* CrFeF6 (P21/c, no. 14): r²SCAN+U density 3.80 g/cm³, signed distance to the hull of all other phases (positive above) 2 meV atom⁻¹
* CuPt-ordered InGaP2 (R3m): DFT (r2SCAN) formation energy from the elements -0.41 eV atom⁻¹
* CaZr(BO3)2 (R-3c): DFT (r2SCAN) formation energy from the elements -3.16 eV atom⁻¹
* K3MnTe4Br (I4/mcm): DFT-PBE max. atomic moment 3.13 μ_B, magnetization 0.00 T, FM stabilisation energy against the most favourable competing order -3 meV per magnetic atom
* orthorhombic yttrium indate: hybrid DFT (HSE06) calculated smallest direct gap 4.28 eV
* NbZrCN (I41md, no. 109): DFT-PBE electronic density of states near the Fermi level (within about 0.2 eV) 0.330 states/eV per atom
* Na4AlGe (P4/nmm): DFT (r2SCAN) ρ(300 K) for 8 nm × 8 nm wire from r2SCAN 30.1 micro-ohm cm
* TiTaB4 (P6/mmm, no. 191), neutral vacant Ta site, 24-atom cell: DFT-PBEsol average outward relaxation of the first-neighbor shell around the defect -0.039 angstrom, maximum displacement of a host atom from its unrelaxed position 0.043 angstrom
* NiLi2Ge (I4/mmm, no. 139): DFT (r2SCAN) density 4.77 g/cm³, E_coh per atom 3.13 eV atom⁻¹, electronic density of states at the Fermi level N(EF) 0.408 per eV per atom
* body-centered tetragonal indium metal: DFT (r2SCAN) electronic density of states near the Fermi level (within about 0.4 eV) 0.410 states/eV per atom
* Cu2PaGe2 (C2/m, no. 12): DFT (r2SCAN) max. atomic moment 0.83 μ_B, magnetization 0.00 T, magnitude of the spin polarisation of the Fermi-level density of states 0.0 %, FM stabilisation energy against the most favourable competing order -13.6 meV per magnetic atom
* Al3Ni2 (P-3m1, no. 164), on the lattice of Pt2Al3: DFT-PBE electronic density of states near the Fermi level (within about 0.2 eV) 0.293 states/eV per atom